Calculated properties

Formula & Space group & System & Method & Remark & Result \\
\hline
BaAg2SnSeS3 & P1 & - & HSE06 + spin-orbit coupling & - & intrinsic S at 600 K -183 μV K⁻¹; intrinsic S at 900 K -100 μV K⁻¹ \\
Ba$_3$Sr$_4$Mg$_2$ & C2/m & - & r2SCAN meta-GGA & - & elastic stiffness constant C$_{46}$ 0.5 GPa \\
Zr$_2$V$_4$Ga$_3$C$_3$ & C2/c & - & r2SCAN meta-GGA & - & computed bandgap energy 0.00 eV \\
Li2CaZn4 & I4/mmm & - & r2SCAN meta-GGA & - & shear modulus μ 21 GPa; Young modulus 54 GPa \\
Cs$_2$ZrBi$_2$ & Ibam & - & r2SCAN+rVV10 & - & NN Zr–Bi separation 2.89 Å; NN Cs–Bi separation 3.90 Å \\
BaSr2In & P4mm & - & r2SCAN meta-GGA & - & bulk modulus 16 GPa \\
orthorhombic Ag$_3$Sn & - & - & r2SCAN meta-GGA & - & ħω_p,a 7.1 eV; b-axis plasma energy 6.4 eV; c-axis plasma frequency 6.2 eV \\
popovite (Cu$_5$O$_2$(AsO$_4$)$_2$) & - & - & HSE06 hybrid DFT & - & ω$_{max}$(Γ) in HSE06 without LO-TO splitting 870 cm-1; HSE06 I$_{IR}$ of the most intense line 1301 km/mol per formula unit; ΣI_IR/V (all modes, HSE06) 45.93 km/mol per Å³; relative contribution of the most intense peak to the total infrared intensity at the HSE06 level 14 %; position of the strongest IR peak (HSE06) 781 cm-1 \\
Ba$_2$Sr(PO$_4$)$_2$ & R$\bar{3}$m & - & r2SCAN meta-GGA & - & E$_{hull}$ 9 meV per atom; cohesive energy 5.87 eV per atom; crystallographic density D$_x$ 4.97 g/cm³ \\
monoclinic HfO$_2$ & P2$_1$/c & complex formed by a missing Hf atom and a Zr atom occupying a Hf lattice site (v$_\text{Hf}$–Zr$_\text{Hf}$) & HSE06 hybrid DFT & the host may rearrange around Zr_Hf–v_Hf(-1) & metastable charge-state transition level (2−/−) referenced to the VBM 2.16 eV; metastable charge-state transition level (2−/−) under the CBM 3.53 eV \\
YSc$_2$Au$_3$Sb$_4$ & I$\bar{4}$2d & - & HSE06 hybrid DFT & - & computed bandgap energy 0.81 eV \\
bixbyite In2O3 & Ia-3 & Zn on In's site next to interstitial H & HSE06 hybrid DFT & - & charge-state transition level (0/+) referenced to the VBM 0.42 eV; charge-state transition level (0/+) under the CBM 2.18 eV \\
CoFeV4O12 & P1 & - & r2SCAN+U & - & electron effective mass 6.60 mₑ \\
Y$_2$NiIn$_8$ & P4/mmm & - & r2SCAN meta-GGA & - & electron–phonon coupling constant λ 0.37; percentage of the electron-phonon coupling constant λ from the three lowest branches 14 %; superconducting critical temperature T$_c$ 0.10 K; T$_c$ (anisotropic) 0.12 K; superconducting transition temperature from the McMillan formula 0.12 K; critical temperature T$_c$ estimated with the Allen–Dynes equation 0.12 K \\
LiBaB3S6 & Cc & electrons & HSE06 + spin-orbit coupling & - & maximum PF/τ at 300 K 10 ×10¹⁰ W/(m K² s); maximum PF/τ at 600 K 11 ×10¹⁰ W/(m K² s); maximum PF/τ at 900 K 9.7 ×10¹⁰ W/(m K² s) \\
La$_5$Pt$_2$O$_{12}$ & C2/m & - & r2SCAN meta-GGA & - & D(E$_F$) 0.30 per eV per atom \\
Ba$_3$Pd$_3$In$_8$ & Immm & - & r2SCAN meta-GGA & - & ε$_1$ at 633 nm -2.6; imaginary part of the dielectric function at 633 nm 20 \\
Ca(N$_3$)$_2$ & Fddd & - & r2SCAN meta-GGA & - & Ca RMS displacement per axis at 0 K 0.051 Å; N RMS displacement per axis at 0 K 0.068 Å \\
P4/nmm WO3(001) on I-42m NiSi3P4(100) & - & - & r2SCAN+rVV10 with HSE06 band edges & - & VBM of WO$_3$ relative to NiSi$_3$P$_4$ -2.07 eV; CBM of WO$_3$ relative to NiSi$_3$P$_4$ -1.32 eV \\
MgLi$_2$SiSSe$_3$ & Cm & - & DFT (PBEsol) & - & Voigt–Reuss–Hill shear modulus 15.51 GPa; Hill-averaged Young's modulus 41.14 GPa; ν$_{VRH}$ 0.326; polycrystalline longitudinal sound velocity 4.378 km s⁻¹; shear sound speed (polycrystalline) 2.223 km s⁻¹ \\
Mg$_2$BiH & Pnma & - & r2SCAN meta-GGA & - & ΔE(VB1–VB2) 0.00 eV \\
Sc12MgCo6 & Im-3 & - & r2SCAN + spin-orbit coupling & - & orbital moment of Sc for a-axis magnetisation -0.003 μB; orbital moment of Co for a-axis magnetisation 0.031 μB \\
InSbSe & Pm & missing Se atom (v$_\text{Se}$), 1b (0.08 0.5 0.81), allowed μ$_i$ giving the lowest defect E$_{form}$ & r2SCAN+rVV10 with HSE06 band edges & - & defect formation energy ΔH$_D$,q (q = +2, E$_F$ = E$_V$) 1.85 eV; defect formation energy ΔH$_D$,q (q = +1, E$_F$ = E$_V$) 1.57 eV; defect formation energy ΔH$_D$,q (q = 0, E$_F$ = E$_V$) 1.38 eV; defect formation energy ΔH$_D$,q (q = -1, E$_F$ = E$_V$) 2.52 eV \\
Ni$_2$NbPO$_7$ & Cm & - & HSE06 hybrid DFT & not the ground state & largest atomic spin magnetic moment 1.765 μB \\
Fd$\bar{3}$m LiGa(111)/Fm$\bar{3}$m K$_2$O(111) interface, coincidence cell 3 & - & - & r2SCAN+rVV10 & - & minimum atom–atom distance between film and substrate 1.72 Å; interfacial dipole shift 2.39 eV \\
SrNiSi & P21/c & - & r2SCAN meta-GGA & - & D(E$_F$) 0.38 per eV per atom \\
PbICl & Pnma & - & r2SCAN+rVV10 & - & rms displacement of Pb along the a axis at 298 K 0.184 Å; rms vibrational amplitude of Pb in the b direction at 298 K 0.176 Å; u$_{rms}$ of Pb along c at 298 K 0.199 Å; rms displacement of I along the a axis at 298 K 0.131 Å; rms vibrational amplitude of I in the b direction at 298 K 0.128 Å; u$_{rms}$ of I along c at 298 K 0.123 Å \\
HfTa$_5$C$_5$ & C2/m & - & r2SCAN meta-GGA & - & D(E$_F$) 0.28 per eV per atom \\
AgAsSe$_2$ & P3m1 & - & r2SCAN shifted to the HSE06 gap + spin-orbit coupling & - & computed excess of the optical onset over the energy gap 0.10 eV; E$_{onset}$ (direct absorption, α = 10/μm) 1.20 eV; direct absorption coefficient at 589 nm 39 per μm; ideal solar cell efficiency for a 0.5 μm thick absorber with direct absorption only 10.0 % \\
Ta$_2$NbC$_2$ & C2/c & - & r2SCAN meta-GGA & - & tantalum 5d occupation number per atom 3.8; E$_F$-referenced center of mass of the occupied Ta 5d partial DOS -3.39 eV; niobium 4d occupation number per atom 4.1; E$_F$-referenced center of mass of the occupied Nb 4d partial DOS -3.31 eV; carbon 2p occupation number per atom 3.3; E$_F$-referenced center of mass of the occupied C 2p partial DOS -4.65 eV \\
Sc$_{0.6}$Ta$_{0.4}$O$_{1.9}$/GaN interface & - & - & r2SCAN with hybrid band edges & a learned potential made the glass; this method failed a lab check: barrier for electrons & ΔE$_c$ (Sc$_{0.6}$Ta$_{0.4}$O$_{1.9}$ relative to GaN) 1.569 eV \\
cuprite Cu$_2$O & - & Mg atom occupying a Cu lattice site (Mg$_\text{Cu}$) & r2SCAN meta-GGA & - & charge-state transition level (0/+) referenced to the VBM 0.60 eV \\